alpha-manganese monosulfide (space group Fm$\bar{3}$m, cubic) by HSE06+D3 (remark: D3 may have made this false) => cell volume V (8 atoms) 133.8 Å³
Hf$_{2}$Sn (space group I4/mmm, tetragonal) by MACE-MPA-0 (machine-learned potential) => cell volume V (6 atoms) 129.9 Å³